First-principles data

MnPd9Sb2 (P4/mmm) by DFT (r2SCAN) → conventional cell volume 189.4 Å³, number of formula units Z 1
Li2MgSn (P6_3/mmc) by DFT (PBE) → cell volume V (8 atoms) 175.5 Å³
IrZnIn2 (P63/mmc) by r²SCAN+SOC → unit cell volume (Z = 2) 147.0 Å³, volume per atom 18.38 Å³
Sr2NbTiO6 (P4/mmm) by DFT (PBE) → unit-cell volume (Z = 1) 129.1 Å³
NdAuPb (P6_3mc) by MACE-MPA-0 (machine-learned potential) → unit cell volume (Z = 2) 159.0 Å³
FeCoSi2 (P21) by DFT (r2SCAN) → volume of the conventional unit cell (8 atoms) 85.44 Å³
La2ZrNbGe2 (Immm) by DFT (PBEsol) → unit cell volume 280.8 Å³, number of atoms in the cell 12
Hg2CdSe3 (Imm2) by hybrid DFT (HSE06) → unit-cell volume (12 atoms) 351.7 Å³